First-principles data

BaLi (Pm-3m, cubic)
functional: r²SCAN
density of states within about 0.4 eV of the Fermi level: 1.049 states/eV per atom

KZnP (P6_3/mmc, hexagonal)
functional: PET-OMAD-S (machine-learned potential)
formation energy: -0.45 eV per atom

CeNi5SnSi2 (Cmcm, orthorhombic)
functional: r²SCAN
remark: the magnetic order is undecided
largest atomic moment: 0.94 μB
magnetisation: 0.09 T
size of the spin polarisation at Fermi level: 13 %
lead of parallel spins over the best other order: 0.0 meV per magnetic atom

Li2Mn3Te4 (I-42m, tetragonal)
functional: r²SCAN+rVV10
density: 4.46 g/cm³
energy above competing phases: 23 meV/atom
cohesive energy: 3.38 eV/atom

HfZrN2Se (P-6m2, hexagonal)
functional: r²SCAN
net magnetic moment: 0.00 μB per atom

LiAgTe (P63mc)
functional: GGA-PBE
density: 5.15 g/cm³
energy above competing phases: 35 meV/atom
cohesive energy: 2.70 eV/atom

LiZnN (F-43m), +1.5% biaxial strain in the (111) plane
functional: PET-OMAD-S+D3(BJ) (machine-learned potential)
energy relative to the unstrained cell: 3.420 meV/atom
mean in-plane stress, positive in tension: 3.880 GPa

C2N2Cl4 (P-1)
functional: r²SCAN+D4
volume: 20.0 Å³ per atom